Simulation summary

According to HSE, electron carriers in cubic PrBa2SbO6 (Fm-3m) has a (PF/τ)_max (300 K) of 9.2 ×10¹⁰ W/(m K² s), a (PF/τ)_max (600 K) of 33 ×10¹⁰ W/(m K² s) and a (PF/τ)_max (900 K) of 62 ×10¹⁰ W/(m K² s).

At the r2SCAN + SOC level, holes in triclinic VPb2O2F5 (P-1) shows a (PF/τ)_max (300 K) of 8.8 ×10¹⁰ W/(m K² s), a (PF/τ)_max (600 K) of 16 ×10¹⁰ W/(m K² s) and a (PF/τ)_max (900 K) of 20 ×10¹⁰ W/(m K² s).